First-principles data

Within r²SCAN, Fe₃NiAs₄ (Pm) is found to have a D_calc of 7.77 g/cm3, a signed distance to the hull of all other phases (positive above) of 32 meV/atom, a cohesive energy of the solid of 3.90 eV/atom and a DOS at the Fermi level of 0.23 per eV per atom. W₂Mo₃Si₃ (Ibam) was studied in GGA-PBEsol, where its D_calc equals 10.90 g/cm3 and its DOS at the Fermi level equals 0.51 per eV per atom. Within GGA-PBEsol, TlCu₂Te₂ (I4/mmm) is found to have a D_calc of 8.29 g/cm3 and a DOS at the Fermi level of 0.32 per eV per atom. Within r²SCAN, Ba₂N₂I (C2/c) is found to have a D_calc of 5.225 g/cm3, a mean distance to the closest neighbouring atom of 2.258 Å, an a of 16.82 Å, a cell length b of 4.467 Å, a unit-cell parameter c of 7.389 Å and a conventional unit-cell parameter β of 100.4 degrees. PrCoO₃ (Pnma) was studied in r2SCAN+U, where its D_calc equals 7.22 g/cm3 and its signed distance to the hull of all other phases (positive above) equals -32 meV/atom. In experiments on PrCoO3 (Pnma), the density is 7.575 g/cm³ (perovskite, from unit-cell volume). amorphous Si56Al44 oxide was studied in r2SCAN+rVV10 (remark: a learned potential made the glass), where its material density equals 2.533 g/cm3, its E equals 86.455 GPa, its average coordination number of the cations equals 4.124, its average bond distance equals 1.696 Å and its formation energy per atom (E_form) equals -3.022 eV/atom. glassy Ge–Se (50 at.% Ge and 50 at.% Se) was studied in r2SCAN+rVV10 (remark: a learned potential made the glass), where its material density equals 4.778 g/cm3, its E equals 30.364 GPa, its average coordination number Z equals 3.010, its average bond distance equals 2.483 Å and its formation energy per atom (E_form) equals -0.117 eV/atom. Within GGA-PBEsol, CrAu₅As (P4/mmm) (remark: not the ground state) is found to have a D_calc of 14.75 g/cm3, a mean distance to the closest neighbouring atom of 2.759 Å, a unit-cell parameter c of 7.655 Å and an Au-site bond distance averaged over the first neighbor shell of 2.832 Å. Within r2SCAN+U+rVV10, CoRe₂O₈ (P-3m1) is found to have a D_calc of 5.50 g/cm3. Experimentally, CoRe2O8 (phase not stated) has a density of 5.33 g/cm³. Within r²SCAN, LiRuO₃ (C2/c) is found to have a D_calc of 4.71 g/cm3, a signed distance to the hull of all other phases (positive above) of 25 meV/atom and a cohesive energy of the solid of 4.73 eV/atom. Within r²SCAN, Pb₂SO (Pmma) is found to have a D_calc of 8.830 g/cm3, a mean distance to the closest neighbouring atom of 2.691 Å, an a of 6.823 Å, a cell length b of 3.867 Å, a unit-cell parameter c of 6.593 Å and a mean bond length between the Pb site and its 6 nearest neighbours of 2.802 Å. Within r2SCAN+rVV10, Fe₂HfSe₄ (C2/m) is found to have a D_calc of 7.01 g/cm3, a signed distance to the hull of all other phases (positive above) of 99 meV/atom and a cohesive energy of the solid of 4.69 eV/atom.